Calculated properties

crystal & space group & functional & result \\
\hline
Zr2IrCo3Si4 & P-4m2 & r²SCAN & unit-cell volume (10 atoms) 138.6 Å³; volume per atom 13.86 Å³ \\
Ag2BaInSe4 & I-42m & PET-MAD-S 1.6 (machine-learned potential) & unit-cell volume (16 atoms) 440.0 Å³; volume per atom 27.50 Å³ \\
MnPt5Sb & P4/mmm & r²SCAN & unit-cell volume (Z = 1) 118.0 Å³; volume per atom 16.86 Å³ \\
Nb (niobium) & - & GFN1-xTB (tight binding) & unit-cell volume (2 atoms) 38.22 Å³ \\